Computed values

| formula | symmetry | theory | result |
|---|---|---|---|
| CoCuRb2Br6 | P-1, no. 2 | r²SCAN+U+rVV10 | net magnetization 0.083 T |
| PdFe2CsBr8 | P1, no. 1 | r²SCAN+U+rVV10 | net magnetization 0.21 T |
| Mn5B3 | I4/mcm, no. 140 | r2SCAN meta-GGA | net magnetization 1.38 T; spin polarization at the Fermi level 35 % |
| Cr2PdSe4 | Fd-3m, no. 227 | r2SCAN meta-GGA | net magnetization 0.41 T; spin polarization at the Fermi level 24 % |
| VMnMgS4 | Imm2, no. 44 | r2SCAN meta-GGA | net magnetization 0.52 T; spin polarization at the Fermi level 100 % |
| TaMnLi3O6 | C2, no. 5 | r²SCAN+U | net magnetization 0.32 T |
| CoMg15 | P-6m2, no. 187 | r2SCAN meta-GGA | net magnetization 0.053 T; spin polarization at the Fermi level -7 % |
| Pt3Pd6Fe | P21/m, no. 11 | r2SCAN meta-GGA | net magnetization 0.49 T; spin polarization at the Fermi level -36 % |
| SrAm2P2O8 | R-3m, no. 166 | r2SCAN meta-GGA | net magnetization 0.97 T |
| RuMnCa2O6 | C2/m, no. 12 | r²SCAN+U | net magnetization 0.10 T; spin polarization at the Fermi level 100 % |
| In2AgCa6 | P-3m1, no. 164 | r2SCAN meta-GGA | net magnetization 0.039 T; spin polarization at the Fermi level -6 % |
| Ba2CuGa3 | Pmm2 | r2SCAN meta-GGA | net magnetization 0.048 T; spin polarization at the Fermi level -35 % |